Simulation summary

r²SCAN+rVV10 gives SrC4H4O6·H2O (P2_1, #4) an E_form of -1.23 eV/atom.

SCAN predicts that LaIn3 (Pm-3m, #221) has an E_form of -0.63 eV/atom. In experiments on it, the formation enthalpy is -49.94 kcal/mol (AuCu3 type, 298 K, DTA).

r²SCAN predicts that MgGeF6 (Fm-3m) has an E_form of -3.13 eV/atom.

r²SCAN predicts that SrFeAsO (I-4m2, #119) has an E_form of -1.43 eV/atom.

r²SCAN+rVV10 predicts that K3Y3PuS8 (R-3m, #166) has an E_form of -2.11 eV/atom.

r²SCAN+rVV10 gives YRu3B2 (P6/mmm, #191) an E_form of -0.50 eV/atom.

r²SCAN gives VFe2B4 (Immm) an E_form of -0.48 eV/atom.

r²SCAN+rVV10 gives K3TbY2S6 (C2/m, #12) an E_form of -2.20 eV/atom.

SevenNet-0 (machine-learned potential) predicts that Mo5Ru (P4/mmm, #123) has an E_form of -0.04 eV/atom.

PBEsol gives Ti4CuZn (P4/mmm, #123) an E_form of -0.14 eV/atom.

r²SCAN predicts that CsMg2Cu2As3 (Pmmm, #47) has an E_form of -0.42 eV/atom.

PBEsol gives InWN2 (P6_3/mmc, #194) an E_form of -0.13 eV/atom.